Computed values

Crystal, Method, Interface separation energy [J/m2], Minimum interfacial distance [angstrom], Interface dipole Δ [eV]
film of trigonal Se(10-10) on tetragonal CuAlS2(101), r2SCAN+rVV10, 0.408, 2.36, -0.399
film of mullite-type Bi2Al4O9(010) on orthorhombic Sr2Nb2O7(010), r2SCAN+rVV10, 0.608, 2.57, -1.24
F-43m InP(110) on I-42d CdGeAs2(110), r2SCAN+rVV10, 1.50, 2.36, 0.000422
P-3m1 Nd2O2S(0001) on I-42d CuInSe2(101), r2SCAN+rVV10, 0.570, 2.07, -1.07